Simulation summary

| Compound | Space group | Functional | Remark | Enthalpy of formation [eV atom⁻¹] |
|---|---|---|---|---|
| Y₅AgSi₂ | I4/mcm | r²SCAN | - | -0.6 |
| LaZn₂GaAl | Imm2 | HSE | doubtful: it includes the strain energy of another functional's geometry | -0.5 |
| BaSrBiF | P4/nmm | SCAN+rVV10 | - | -2.1 |
| Li2BiPuS4 | P2/m | r²SCAN | - | -1.4 |
| MnSb₂Se₄ | C2/m | r2SCAN+rVV10 | - | -0.5 |
| Ti₃Co₂Cu | P3̄m1 | r²SCAN | - | -0.3 |
| TaZnAl₂ | I4/mmm | r²SCAN | - | -0.2 |
| AgZn₂Al | Pmm2 | r²SCAN | - | 0.0 |
| Sr₂Sn₂Bi | Cmmm | GGA-PBEsol | - | -0.6 |
| BaMnWO₆ | P312 | HSE | - | -2.3 |
| HfTaNb₂S₈ | C2/m | r²SCAN | doubtful: it includes the strain energy of another functional's geometry | -1.3 |
| danburite (CaSi₂B₂O₈) | - | r²SCAN | - | -3.0 |